First-principles data

compound & space group & system & functional & remark & result \\
\hline
InGaZnO4 & P2/m & Li on Zn's site next to N on O's site, an ordered alloy & DFT-HSE06 & - & charge-state transition level (+3/−1) referenced to the VBM 1.27 eV; charge-state transition level (+3/−1) under the CBM 1.71 eV; charge-state transition level (−1/−2) referenced to the VBM 2.87 eV; charge-state transition level (−1/−2) under the CBM 0.12 eV \\
Ca5MgTe6 & C2/m & Li on Ca's site, site 2a at 0 0 0 & DFT-HSE06 & further charges may be stable & charge-state transition level (0/−1) referenced to the VBM 0.04 eV; charge-state transition level (0/−1) under the CBM 2.34 eV \\
Sr$_{3}$B$_{6}$O$_{11}$F$_{2}$ & P2$_{1}$ & Si incorporated on the B sublattice, at (0.1, 0.86, 0.94), Wyckoff 2a & DFT-HSE06 & - & charge-state transition level (+1/−1) referenced to the VBM 5.13 eV; charge-state transition level (+1/−1) under the CBM 2.12 eV \\
BiCuS$_{2}$ & Pnma & S self-interstitial & DFT-HSE06 & further charges may be stable & charge-state transition level (0/−2) referenced to the VBM 1.27 eV; charge-state transition level (0/−2) under the CBM 0.03 eV \\
theta-alumina & - & complex formed by Ga incorporated on the Al sublattice and H at an interstitial site & DFT-r2SCAN & - & charge-state transition level (+1/−1) referenced to the VBM 3.45 eV \\
wurtzite AlSb & P63mc & N on Sb's site & r²SCAN+rVV10 with HSE06 band edges & - & charge-state transition level (0/−1) referenced to the VBM 1.26 eV; charge-state transition level (0/−1) under the CBM 0.38 eV; charge-state transition level (−1/−2) referenced to the VBM 1.58 eV; charge-state transition level (−1/−2) under the CBM 0.06 eV \\
LiNbO3-type zinc metatitanate & - & N incorporated on the O sublattice & DFT-HSE06 & - & charge-state transition level (+3/+2) referenced to the VBM 1.50 eV; charge-state transition level (+3/+2) under the CBM 3.07 eV \\
β-gallium selenide & - & H at an interstitial site & DFT-HSE06 & - & charge-state transition level (+1/−1) referenced to the VBM 0.90 eV; charge-state transition level (+1/−1) under the CBM 0.98 eV \\
Ag$_{2}$CdZn$_{3}$Ga$_{2}$S$_{8}$ & P1 & Sr incorporated on the Ag sublattice, at (0.49, 0.32, 0.52), Wyckoff 1a & DFT-HSE06 & - & charge-state transition level (+1/0) referenced to the VBM 2.63 eV; charge-state transition level (+1/0) under the CBM 0.04 eV \\
double perovskite La$_{2}$MgPtO$_{6}$ & - & La vacancy defect & r²SCAN with HSE06 band edges & further charges may be stable & charge-state transition level (−2/−3) referenced to the VBM 1.05 eV; charge-state transition level (−2/−3) under the CBM 2.84 eV \\
Ag2BeSnS4 & I-4 & Sn on Ag's site, site 2c at 0 0.5 0.25 & r²SCAN with HSE06 band edges & - & charge-state transition level (+3/+2) referenced to the VBM 0.20 eV; charge-state transition level (+3/+2) under the CBM 1.88 eV; charge-state transition level (+2/+1) referenced to the VBM 0.39 eV; charge-state transition level (+2/+1) under the CBM 1.68 eV; charge-state transition level (+1/−1) referenced to the VBM 1.79 eV; charge-state transition level (+1/−1) under the CBM 0.28 eV \\
Ca$_{4}$Al$_{2}$Si$_{2}$O$_{11}$ & C2 & Mg incorporated on the Al sublattice & DFT-HSE06 & further charges may be stable & charge-state transition level (+1/0) referenced to the VBM 0.67 eV; charge-state transition level (+1/0) under the CBM 5.90 eV; charge-state transition level (0/−1) referenced to the VBM 0.84 eV; charge-state transition level (0/−1) under the CBM 5.73 eV \\
magnesium sulfide & R3m & S vacancy defect, at (0, 0, 0.31), Wyckoff 3a & DD-RSH-CAM & further charges may be stable & charge-state transition level (+2/0) referenced to the VBM 3.24 eV; charge-state transition level (+2/0) under the CBM 2.37 eV; charge-state transition level (0/−1) referenced to the VBM 5.22 eV; charge-state transition level (0/−1) under the CBM 0.38 eV \\
diamond cubic silicon & Fd$\bar{3}$m & complex formed by a substitutional Al dopant and a substitutional In dopant & DFT-r2SCAN & - & charge-state transition level (0/−1) referenced to the VBM 0.38 eV; charge-state transition level (−1/−2) referenced to the VBM 0.91 eV \\
melilite-type Sr$_{2}$MgGe$_{2}$O$_{7}$ & - & F incorporated on the O sublattice, Wyckoff 4e, x = 0.36, y = 0.86, z = 0.73 & r²SCAN with HSE06 band edges & - & charge-state transition level (+1/−1) referenced to the VBM 3.98 eV; charge-state transition level (+1/−1) under the CBM 1.52 eV \\
AgCuCdSnSe$_{4}$ & I$\bar{4}$ & Cd antisite on the Ag site & DFT-HSE06 & - & charge-state transition level (+1/0) referenced to the VBM 0.61 eV; charge-state transition level (+1/0) under the CBM 0.00 eV \\
NaP$_{15}$ & P$\bar{1}$ & O incorporated on the P sublattice, Wyckoff 2i, at 0.11 0.91 0.35 in direct coordinates & r²SCAN+rVV10 with HSE06 band edges & - & charge-state transition level (+1/0) referenced to the VBM 1.30 eV; charge-state transition level (+1/0) under the CBM 0.74 eV; charge-state transition level (0/−1) referenced to the VBM 1.34 eV; charge-state transition level (0/−1) under the CBM 0.70 eV \\
yttrium thiophosphate & I4$_{1}$/acd & Mg incorporated on the Y sublattice, at (0, 0.25, 0.38), Wyckoff 8a & r²SCAN with HSE06 band edges & - & charge-state transition level (0/−1) referenced to the VBM 0.78 eV; charge-state transition level (0/−1) under the CBM 2.43 eV \\
γ-tellurium dioxide & - & Fe incorporated on the Te sublattice & DFT-HSE06 & - & charge-state transition level (+1/0) referenced to the VBM 0.34 eV; charge-state transition level (+1/0) under the CBM 3.91 eV; charge-state transition level (0/−1) referenced to the VBM 0.57 eV; charge-state transition level (0/−1) under the CBM 3.67 eV; charge-state transition level (−1/−2) referenced to the VBM 2.77 eV; charge-state transition level (−1/−2) under the CBM 1.48 eV \\
cadmium sulfide & P6$_{3}$mc & S antisite on the Cd site, Wyckoff site 2b, x = 1/3, y = 2/3, z = 0.17 & r²SCAN+rVV10 with HSE06 band edges & - & charge-state transition level (+2/+1) referenced to the VBM 0.20 eV; charge-state transition level (+2/+1) under the CBM 1.97 eV; charge-state transition level (+1/0) referenced to the VBM 0.78 eV; charge-state transition level (+1/0) under the CBM 1.39 eV; charge-state transition level (0/−1) referenced to the VBM 1.74 eV; charge-state transition level (0/−1) under the CBM 0.43 eV \\
Ag$_{2}$B$_{2}$SeS$_{3}$ & C2 & Se antisite on the B site & DFT-HSE06 & further charges may be stable & charge-state transition level (+1/0) referenced to the VBM 0.53 eV; charge-state transition level (+1/0) under the CBM 2.21 eV; charge-state transition level (0/−1) referenced to the VBM 0.63 eV; charge-state transition level (0/−1) under the CBM 2.12 eV; charge-state transition level (−1/−3) referenced to the VBM 2.10 eV; charge-state transition level (−1/−3) under the CBM 0.64 eV \\
anatase (titanium dioxide) & - & Al incorporated on the Ti sublattice & DFT-r2SCAN & - & charge-state transition level (0/−1) referenced to the VBM 0.10 eV \\
Pr2(HPO3)3·H2O & P21/c & interstitial O & DD-RSH-CAM & 4f levels left out & charge-state transition level (+2/+1) referenced to the VBM 1.31 eV; charge-state transition level (+2/+1) under the CBM 8.51 eV; charge-state transition level (+1/0) referenced to the VBM 2.71 eV; charge-state transition level (+1/0) under the CBM 7.11 eV; charge-state transition level (0/−1) referenced to the VBM 4.52 eV; charge-state transition level (0/−1) under the CBM 5.30 eV \\
ordered WSe$_{0.5}$S$_{1.5}$ & Pm & H at an interstitial site & r²SCAN+rVV10 with HSE06 band edges & - & charge-state transition level (+1/0) referenced to the VBM 1.05 eV; charge-state transition level (+1/0) under the CBM 0.48 eV; charge-state transition level (0/−1) referenced to the VBM 1.29 eV; charge-state transition level (0/−1) under the CBM 0.25 eV \\
CsErCdTe3 & Cmcm & Er vacancy & r²SCAN+rVV10 with HSE06 band edges & further charges may be stable; 4f levels left out & charge-state transition level (+1/−1) referenced to the VBM 0.50 eV; charge-state transition level (+1/−1) under the CBM 1.69 eV; charge-state transition level (−2/−3) referenced to the VBM 1.11 eV; charge-state transition level (−2/−3) under the CBM 1.09 eV \\
GaAl$_{2}$As$_{3}$ & Cc & Al self-interstitial & r²SCAN with HSE06 band edges & further charges may be stable & charge-state transition level (+1/0) referenced to the VBM 2.04 eV; charge-state transition level (+1/0) under the CBM 0.04 eV \\
BaHfF6 & Cmme & Al on Hf's site & DD-RSH-CAM & further charges may be stable & charge-state transition level (0/−1) referenced to the VBM 4.84 eV; charge-state transition level (0/−1) under the CBM 8.42 eV \\
RuSi$_{4}$P$_{4}$ & P1 & C incorporated on the P sublattice, at (0.77, 0.64, 0.56), Wyckoff 1a & r²SCAN with HSE06 band edges & - & charge-state transition level (0/−1) referenced to the VBM 0.06 eV; charge-state transition level (0/−1) under the CBM 2.18 eV \\
m-hafnium oxide & - & complex formed by Ba incorporated on the Hf sublattice and La incorporated on the Hf sublattice & PBE0 & the host may rearrange around Ba_Hf–La_Hf(0); the host may rearrange around Ba_Hf–La_Hf(-1) & charge-state transition level (0/−1) referenced to the VBM 1.25 eV \\
CsSm(CO$_{3}$)$_{2}$ & C2/c & O vacancy defect, on the 8f position with (x, y, z) = (0.24, 0.47, 0.37) & DFT-HSE06 & 4f levels left out & charge-state transition level (+2/0) referenced to the VBM 2.86 eV; charge-state transition level (+2/0) under the CBM 3.19 eV; charge-state transition level (0/−1) referenced to the VBM 5.65 eV; charge-state transition level (0/−1) under the CBM 0.39 eV \\
AgBi$_{2}$InS$_{5}$ & Cmc2$_{1}$ & Bi antisite on the Ag site & DFT-HSE06 & - & charge-state transition level (+2/−2) referenced to the VBM 1.48 eV; charge-state transition level (+2/−2) under the CBM 0.38 eV; charge-state transition level (−2/−4) referenced to the VBM 1.65 eV; charge-state transition level (−2/−4) under the CBM 0.21 eV \\
HgZn$_{2}$Se$_{3}$ & Cc & Li incorporated on the Hg sublattice & DD-RSH-CAM & further charges may be stable & charge-state transition level (+1/−1) referenced to the VBM 0.16 eV; charge-state transition level (+1/−1) under the CBM 1.72 eV \\